Computed values

Compound & Space group & Functional & Isochoric heat capacity (50 K) [J/(mol K)] & Isochoric heat capacity (100 K) [J/(mol K)] & Isochoric heat capacity (200 K) [J/(mol K)] & Isochoric heat capacity (298 K) [J/(mol K)] & Isochoric heat capacity (600 K) [J/(mol K)] & Isochoric heat capacity (1000 K) [J/(mol K)] \\
\hline
antifluorite Li$_2$Te & Fm-3m & r2SCAN & 18.0 & 37.5 & 60.0 & 67.5 & 72.9 & 74.1 \\